Simulation summary

Calculations on HfRhPdCu (space group Pmmm) with r²SCAN yield a plasma energy of 2.73 eV, a r.m.s. Fermi speed of 5.05 ×10⁵ m/s, a ρλ of 40.7 ×10⁻¹⁶ Ω m², a minimum plasma frequency of 2.56 eV, a maximum plasma frequency of 2.91 eV and a product of bulk resistivity and mean free path (ρ$_{0λ}$) along the optimal axis of 38.8 ×10⁻¹⁶ Ω m².
With r²SCAN with spin–orbit coupling, we obtain for GaCr$_2$Te$_4$ (space group Fd$\bar{3}$m, No. 227) a Cr orbital moment for magnetization along the a axis of 0.010 μB and a Te orbital moment for magnetization along the a axis of 0.006 μB.